formula  space group  system  method  result  lab value
YRhIn  P-62m  -  r2SCAN+rVV10  volumetric mass density 8.14 g/cm³; decomposition energy ΔEd (compound minus competing phases) -39 meV per atom; cohesive energy 5.10 eV per atom; Fermi-level density of states 0.59 per eV per atom  -
rock-salt CdTe  Fm-3m  -  r²SCAN  volumetric mass density 7.078 g/cm³; average nearest-neighbor distance ⟨dNN⟩ 3.042 Å; lattice parameter a 6.084 Å; minimum Cd–neighbor distance d_min 3.042 Å  CdTe (zincblende, F-43m): density 5.8 g/cm³ (300 K)
Rb3Au3Sb2  R-3m  -  r2SCAN+rVV10  volumetric mass density 7.02 g/cm³; cohesive energy 2.95 eV per atom  -
W₂Mn₃O₁₂  #147  -  GGA-PBE  volumetric mass density 5.72 g/cm³; decomposition energy ΔEd (compound minus competing phases) 140 meV per atom; cohesive energy 5.65 eV per atom  -
Sc4O4SeS  P63/mmc  -  r2SCAN+rVV10  volumetric mass density 4.27 g/cm³; decomposition energy ΔEd (compound minus competing phases) 4 meV per atom; cohesive energy 6.74 eV per atom  -
Au₅HgKS₄  #10  -  r²SCAN  volumetric mass density 6.66 g/cm³; decomposition energy ΔEd (compound minus competing phases) 56 meV per atom; cohesive energy 3.06 eV per atom  -
Pb₂Hg₂Ba  #139  -  r²SCAN  volumetric mass density 9.67 g/cm³; decomposition energy ΔEd (compound minus competing phases) 54 meV per atom; cohesive energy 2.10 eV per atom  -
Bi₈La₇Ba  #166  -  r2SCAN+rVV10  volumetric mass density 7.73 g/cm³; decomposition energy ΔEd (compound minus competing phases) 33 meV per atom; cohesive energy 4.51 eV per atom; Fermi-level density of states 0.33 per eV per atom  -
Mn₄CsAsTe₃  #63  -  r2SCAN+rVV10  volumetric mass density 4.54 g/cm³; cohesive energy 3.48 eV per atom  -
AlRuCe  #189  -  r²SCAN  volumetric mass density 7.78 g/cm³; cohesive energy 5.19 eV per atom; Fermi-level density of states 1.14 per eV per atom  -
HfSeS2  P21/m  -  r2SCAN+D4  volumetric mass density 6.21 g/cm³; decomposition energy ΔEd (compound minus competing phases) 24 meV per atom  -
ZnSrGeH₂  #156  -  r²SCAN  volumetric mass density 4.93 g/cm³; cohesive energy 2.83 eV per atom  -
CuLuSrS₃  #63  -  r2SCAN+rVV10  volumetric mass density 5.64 g/cm³; decomposition energy ΔEd (compound minus competing phases) -51 meV per atom; cohesive energy 5.26 eV per atom  -
Cu2PdGa  F-43m  -  GGA-PBE  volumetric mass density 9.30 g/cm³; decomposition energy ΔEd (compound minus competing phases) 69 meV per atom; cohesive energy 3.60 eV per atom; Fermi-level density of states 0.34 per eV per atom  -
Al₈Ti₃  #12  -  GGA-PBE  volumetric mass density 3.375 g/cm³; average nearest-neighbor distance ⟨dNN⟩ 2.732 Å; lattice parameter a 9.494 Å; b-axis length 3.842 Å; c-axis lattice parameter 10.00 Å; lattice angle β of the conventional cell 104.2 deg  -
Cr₃KAs₃  #11  non-spin-polarized  r²SCAN  volumetric mass density 4.70 g/cm³; cohesive energy 3.01 eV per atom; Fermi-level density of states 0.28 per eV per atom  -
SiI2  R-3  -  r2SCAN+D4  volumetric mass density 3.67 g/cm³; decomposition energy ΔEd (compound minus competing phases) 33 meV per atom  -
In₂MgSe₄  #82  -  r2SCAN+rVV10  volumetric mass density 4.80 g/cm³; decomposition energy ΔEd (compound minus competing phases) 11 meV per atom; cohesive energy 3.47 eV per atom  -
Pd₂Ni₅Y₁₂  #44  -  r²SCAN  volumetric mass density 5.76 g/cm³; cohesive energy 4.61 eV per atom; Fermi-level density of states 0.95 per eV per atom  -
Mg₂Cs₃Cl₇  #139  -  GGA-PBE  volumetric mass density 3.18 g/cm³; decomposition energy ΔEd (compound minus competing phases) 22 meV per atom; cohesive energy 3.25 eV per atom  -
PdRb₂I₂Br₄  #139  -  r2SCAN+rVV10  volumetric mass density 4.70 g/cm³; decomposition energy ΔEd (compound minus competing phases) 7 meV per atom; cohesive energy 2.72 eV per atom  -
ScCaGe₂  #11  -  r²SCAN  volumetric mass density 4.44 g/cm³; decomposition energy ΔEd (compound minus competing phases) 56 meV per atom; cohesive energy 4.24 eV per atom; Fermi-level density of states 0.52 per eV per atom  -
NaF3  Pnnm  -  r²SCAN  volumetric mass density 2.62 g/cm³; decomposition energy ΔEd (compound minus competing phases) 9 meV per atom; cohesive energy 2.42 eV per atom  -
Be₅Se₄I₂  #115  -  r2SCAN+rVV10  volumetric mass density 4.49 g/cm³; decomposition energy ΔEd (compound minus competing phases) 23 meV per atom; cohesive energy 3.85 eV per atom  -